With DFT (LDA), we obtain for CuGa2AsSe2 [I-4m2] a cell volume V (Z = 2) of 257.5 Å³.
With r2SCAN+SOC, we obtain for SrMgZnGa₂ [I-4m2] a volume of the conventional unit cell (10 atoms) of 218.9 Å³.
Calculations on BaSr2Hf3O9 [P4/mmm] with DFT (r2SCAN) yield a unit cell volume (Z = 1) of 212.5 Å³ and a volume per atom of 14.17 Å³.
Calculations on La5ZnAl4 [P4/mmm] with DFT (r2SCAN) yield a unit cell volume of 275.2 Å³, a number of atoms in the cell of 10 and a volume per atom of 27.52 Å³.
With PET-OMAD-S (machine-learned potential), we obtain for fluorite-type scandium(II) hydride a conventional cell volume (12 atoms) of 105.5 Å³.
Calculations on Ca₂SBr₂ [R-3m] with DFT (r2SCAN) yield a cell volume V (hexagonal axes, Z = 3) of 438.6 Å³.
With r2SCAN+rVV10, we obtain for Sr₉Bi₂Te₆ [P-31m] a volume of the unit cell (Z = 1) of 687.7 Å³.
Calculations on Ag₃CuSe₂ [R32] with r2SCAN+SOC yield a volume of the unit cell (hexagonal axes) of 381.7 Å³, a number of atoms in the cell of 18 and a volume per atom of 21.20 Å³.